Calculated properties

DFT (PBEsol) predicts that Sc₂AlGe (Fm3̄m) has a cell volume V (Z = 4) of 299.4 Å³.
r²SCAN+rVV10 gives Hf₆OsMo₁₁O₄₈ (Cm) a cell volume V (132 atoms) of 1979 Å³ and a volume per atom of 14.99 Å³.
r2SCAN meta-GGA predicts that NaAgTe (F4̄3m) has a cell volume V (12 atoms) of 325.3 Å³ and a volume per atom of 27.11 Å³.
DFT (PBEsol) predicts that Hf₂Zr₂NbN₅ (Cm) has a cell volume V of 227.0 Å³ and a number of atoms in the cell of 20.
DFT (PBEsol) predicts that RbZn₄SbTe₃O₁₆ (P2/m) has a cell volume V of 677.0 Å³ and a number of atoms in the cell of 50.
DFT (PBE) gives Ir₃Pd₂Ni₃Si₄ (Pm) a cell volume V (Z = 1) of 157.7 Å³ and a volume per atom of 13.15 Å³.
r2SCAN meta-GGA predicts that PtIn2 (Fm-3m) has a cell volume V (Z = 4) of 262.3 Å³.
DFT-LDA predicts that BaPt5 (P6/mmm) has a cell volume V (Z = 1) of 111.0 Å³ and a volume per atom of 18.51 Å³.
vdW-DF-cx gives Cu₂GaScO₄ (P3̄m1) a cell volume V of 95.44 Å³ and a number of atoms in the cell of 8.
DFT (PBE) gives Ca2IrAu (Fm-3m) a cell volume V (Z = 4) of 348.6 Å³.
DFT (PBEsol) gives SnGe3Pb6 (I-4m2) a cell volume V of 694.8 Å³ and a number of formula units Z of 2.
r2SCAN meta-GGA gives Hf4TeS (P63/mmc) a cell volume V (12 atoms) of 255.4 Å³.
DFT (PBEsol) gives Ru₂IrNi (P3m1) a cell volume V of 51.65 Å³ and a number of formula units Z of 1.
r²SCAN+SOC gives Ga₃In₂Bi₅ (I4̄m2) a cell volume V of 701.5 Å³ and a number of atoms in the cell of 20.
r2SCAN meta-GGA gives LuCrSeS (Cm) a cell volume V of 184.3 Å³ and a number of formula units Z of 2.
r2SCAN meta-GGA gives Ti₄Pd₃Si₄ (Pm) a cell volume V (Z = 1) of 170.8 Å³ and a volume per atom of 15.53 Å³.
SevenNet-l3i5 (machine-learned potential) predicts that BaPtSi3 (I4mm) has a cell volume V of 200.5 Å³, a number of formula units Z of 2 and a volume per atom of 20.05 Å³.
r2SCAN meta-GGA gives SnO2 (C2/m) a cell volume V of 230.0 Å³ and a number of formula units Z of 6.
MACE-MPA-0 (machine-learned potential) gives IrCoNiAl3 (P3m1) a cell volume V of 75.75 Å³, a number of atoms in the cell of 6 and a volume per atom of 12.62 Å³.
r²SCAN+D4 predicts that tetragonal CsAuI3 perovskite (I4/mmm) has a cell volume V (20 atoms) of 833.0 Å³.
r2SCAN meta-GGA gives Ca6MgAg2 (Immm) a cell volume V of 1185 Å³ and a number of formula units Z of 4.
r2SCAN meta-GGA gives LaPd₂Pt₂Ag (Imm2) a cell volume V of 221.6 Å³ and a number of atoms in the cell of 12.
DFT (PBEsol) predicts that Li6CdTl5 (P3m1) has a cell volume V (12 atoms) of 241.6 Å³.
r2SCAN meta-GGA predicts that HgPtTeO6 (P-31c) has a cell volume V of 234.2 Å³ and a number of formula units Z of 2.
r²SCAN+rVV10 predicts that FrK₃S₂ (Pmc2₁) has a cell volume V (12 atoms) of 392.9 Å³.
DFT-LDA gives Ge₂PbS₃ (P3̄m1) a cell volume V of 126.3 Å³ and a number of atoms in the cell of 6.
r2SCAN meta-GGA predicts that In₈NAs₇ (R3) has a cell volume V (hexagonal axes, 48 atoms) of 1167 Å³.
DFT (PBEsol) gives α-PbSnF4 (P4/nmm) a cell volume V (12 atoms) of 192.7 Å³.
DFT (PBEsol) predicts that HfTiSi₂ (P2₁/m) has a cell volume V (8 atoms) of 125.3 Å³.
DFT (PBEsol) gives AuSn₈Sb (C222) a cell volume V of 533.2 Å³ and a number of atoms in the cell of 20.
r²SCAN+rVV10 gives zinc gallium telluride (ZnGa₂Te₄) (I4̄2m) a cell volume V (Z = 2) of 419.2 Å³ and a volume per atom of 29.94 Å³.
r2SCAN meta-GGA gives K₂PtCl₃F (Amm2) a cell volume V of 356.6 Å³ and a number of atoms in the cell of 14.